Calculated properties

Formula & Space group & Functional & Result \\
\hline
tetragonal Cs$_2$NpBr$_2$Cl$_4$ & I4/mmm & r2SCAN+U & ΔE$_{hull}$ 4 meV/atom; density 4.14 g/cc \\
triclinic C$_{15}$H$_{18}$O$_4$S & P$\bar{1}$ & r2SCAN+rVV10 & ΔE$_{hull}$ 213 meV/atom; E$_{coh}$ 4.74 eV/atom; density 1.49 g/cc \\
monoclinic Na2Ce2US6 & C2/m & r2SCAN+rVV10 & ΔE$_{hull}$ 72 meV/atom; E$_{coh}$ 5.18 eV/atom; density 4.37 g/cc \\
NaZnPO4 & P21/c & r²SCAN & ΔE$_{hull}$ 0.0 meV/atom; E$_{coh}$ 4.75 eV/atom; density 3.19 g/cc \\